## V2NaO4 in C2/c, monoclinic
revTPSS results
μ_spin(V): 1.02 Bohr magnetons

## D022 Ni3V
RPBE results
μ_spin(V): 0.00 Bohr magnetons
μ_spin(Ni): 0.00 Bohr magnetons